Calculated properties

crystal	symmetry	theory	remark	result
HgPbSSe	Pmm2	DFT (PBEsol)	doubtful	mean electronic relative permittivity 9.357; long-wavelength refractive index (mean over directions) 3.059
HfNiGe	F-43m	DFT (PBEsol)	doubtful	mean electronic relative permittivity 19.66; long-wavelength refractive index (mean over directions) 4.434
RbAg3Br4	Pm-3m	DFT (PBE)	-	mean electronic relative permittivity 4.834; long-wavelength refractive index (mean over directions) 2.199; birefringence (extraordinary less ordinary index) 0.000
Al3SbAs2	I-4m2	DFT (PBEsol)	doubtful	mean electronic relative permittivity 10.72; long-wavelength refractive index (mean over directions) 3.274
RbInSe2	R-3m	DFT (PBEsol)	doubtful	mean electronic relative permittivity 6.887; mean lattice thermal conductivity at 300 K 1.395 W/(m K); lattice thermal conductivity across the c axis at 300 K 1.508 W/(m K); lattice thermal conductivity along the c axis at 300 K 1.171 W/(m K); mean lattice thermal conductivity at 300 K with a single isotope of each element 1.400 W/(m K); long-wavelength refractive index (mean over directions) 2.624